Cu7Sn in Fm-3m, #225; r²SCAN; volume of the unit cell: 409.8 Å³; number of atoms in the cell: 32
CHfN3Zr3 in P4/mmm, #123; GGA-PBEsol; cell volume V (8 atoms): 95.08 Å³; volume per atom: 11.88 Å³
Ca2IrPdZn in Imm2; GGA-PBEsol; volume of the conventional unit cell (Z = 2): 201.5 Å³
La2PtSe in R-3m, #166; PET-OMat-S (machine-learned potential); unit cell volume (hexagonal axes, 12 atoms): 345.2 Å³
Y2Sc3N5 in C2/m; r²SCAN; volume of the conventional unit cell: 254.7 Å³; number of formula units Z: 2; volume per atom: 12.74 Å³
Cd4MgSe5 in Cm, #8; GGA-PBEsol; unit cell volume: 554.1 Å³; number of formula units Z: 2
Mn5Ru3 in Pmmm; r²SCAN; volume of the conventional unit cell: 109.2 Å³; number of atoms in the cell: 8; volume per atom: 13.65 Å³
Rh4Pd in Immm; r2SCAN+D3(BJ); cell volume V: 137.7 Å³; number of atoms in the cell: 10
GeS3Zn in R-3, #148; HSE; unit cell volume (hexagonal axes, Z = 6): 621.0 Å³
P in P-3m1, #164; r2SCAN+D4; volume of the unit cell: 43.00 Å³; number of atoms in the cell: 2
AlPd5 in Pmmn, #59; r²SCAN; volume of the unit cell (Z = 2): 175.6 Å³; volume per atom: 14.63 Å³
BrCaNSr in R-3m, #166; LDA; cell volume (hexagonal axes): 503.2 Å³; number of atoms in the cell: 24